MACE-MPA-0 (machine-learned potential) predicts that ordered Mg₀.₅Zn₀.₅Ti [P4mm, no. 99] (remark: doubtful: it relaxed to a cell whose proportions differ from the given one's by over 8%) has a cell volume V of 70.32 Å³ and a number of atoms in the cell of 4.
SevenNet-l3i5 (machine-learned potential) predicts that CaLa2GeO [P4/mmm] has a cell volume V (5 atoms) of 120.1 Å³.
r2SCAN predicts that BaO₈Sr [C2, no. 5] has a cell volume V of 264.6 Å³, a number of formula units Z of 2 and a volume per atom of 13.23 Å³.
r2SCAN predicts that La₂Sn₂Zn [C2/m, no. 12] has a cell volume V (20 atoms) of 571.8 Å³.
r2SCAN gives BaO₁₂Re₄ [Im3̄m, no. 229] a cell volume V of 445.7 Å³ and a number of formula units Z of 2.
vdW-DF3-opt2 predicts that RbPSe6 [Pca21] has a cell volume V of 894.1 Å³ and a number of formula units Z of 4.
PBEsol gives C₃GeSi₃Sn [Cm, no. 8] a cell volume V (16 atoms) of 224.6 Å³.
r2SCAN+D3(BJ) predicts that In₄SSe₂Te [P3m1, no. 156] has a cell volume V of 239.5 Å³ and a number of formula units Z of 1.
PBEsol predicts that BGa₂InP₄ [P1, no. 1] has a cell volume V (16 atoms) of 304.4 Å³.
r2SCAN predicts that Ni3Ga4 [R-3m] has a cell volume V (hexagonal axes, 21 atoms) of 274.5 Å³.
r2SCAN+U+rVV10 predicts that Cl₈H₂TlW [P1̄, no. 2] has a cell volume V of 275.8 Å³ and a number of formula units Z of 1.
SevenNet-l3i5 (machine-learned potential) predicts that Be₃O₂S [Cmc2₁, no. 36] has a cell volume V of 216.4 Å³ and a number of formula units Z of 4.
r2SCAN gives BeMgO₃Zn [Pna2₁, no. 33] a cell volume V (24 atoms) of 235.9 Å³ and a volume per atom of 9.830 Å³.
PET-OMat-S+D3(BJ) (machine-learned potential) gives In3AlP4 [Cm] a cell volume V of 385.5 Å³ and a number of atoms in the cell of 16.
r2SCAN predicts that HfIn₃Zr₂ [P4/mmm, no. 123] has a cell volume V of 130.4 Å³ and a number of atoms in the cell of 6.
r2SCAN gives CdInIrSr₂ [Cm, no. 8] a cell volume V of 575.5 Å³ and a number of atoms in the cell of 20.
r2SCAN gives AsTeY [Pnma, no. 62] a cell volume V of 305.5 Å³, a number of formula units Z of 4 and a volume per atom of 25.46 Å³.
PBEsol gives Al₉Mo₂Ti [Fmmm, no. 69] a cell volume V (48 atoms) of 719.0 Å³ and a volume per atom of 14.98 Å³.
PBE+D3 gives Zn3S2Se [P3m1] a cell volume V (6 atoms) of 124.1 Å³.
r2SCAN+rVV10 predicts that BaS₂Sn [P2₁/c, no. 14] has a cell volume V (16 atoms) of 448.6 Å³.
rev-vdW-DF2 gives InB3N4 [Pmm2] a cell volume V (Z = 1) of 91.24 Å³ and a volume per atom of 11.41 Å³.
rVV10 predicts that C₂H₆Cl₅TaTe [Cmc2₁, no. 36] has a cell volume V of 1040 Å³ and a number of formula units Z of 4.
r2SCAN-L predicts that C₄Si₃Ti [Pmm2, no. 25] has a cell volume V of 88.10 Å³ and a number of formula units Z of 1.
PBEsol gives Ba₂GeO₆Si [P2₁, no. 4] a cell volume V of 325.4 Å³ and a number of atoms in the cell of 20.